Computed values

Task: estimate the GGA-PBEsol result for Rb2TiCl6 in P-3m1 (on the lattice of Cs2TiCl6).
Answer: lowest Γ-point phonon frequency excluding acoustic modes (imaginary reported as negative) 31.44 cm⁻¹, average high-frequency dielectric constant 3.269, zero-frequency electronic refractive index (directional average) 1.808 and birefringence Δn (ne − no) -0.015

Q: What does r²SCAN give for ordered Ba0.5Sr1.5PuN3 in C2/m, no. 12?
A: The convex hull distance ΔE_hull is 46 meV per atom, the atomization energy per atom is 4.63 eV per atom, the calculated density is 7.57 g/cc and the ΔHf (incl. SOC) is -1.117 eV per atom.